Crystal, Space group, System, Functional, net magnetization [μB/atom]
MoFeSi, "Pnma, orthorhombic", -, r²SCAN, 0.00
ScRuCo2C, P4/mmm, -, r²SCAN, 0.31
infinite-layer LaNiO2, -, -0.8% biaxial strain in the (001) plane, HSEsol, 0.24
IrF4 (iridium tetrafluoride), "Fdd2, orthorhombic", -1% biaxial strain in the (100) plane, GGA-PBEsol, 0.20